Computed values

Q: What does DFT-r2SCAN give for U$_2$PS (space group R-3m)?
A: The exothermicity of the reaction with ice is 2.88 eV per molecule.

Task: estimate the DFT-r2SCAN result for UPtAs (space group P-3m1).
Answer: exothermicity of the reaction with ice 1.84 eV per molecule

Task: estimate the DFT-r2SCAN result for U$_3$AsP$_3$ (space group Cc).
Answer: exothermicity of the reaction with ice 1.84 eV per molecule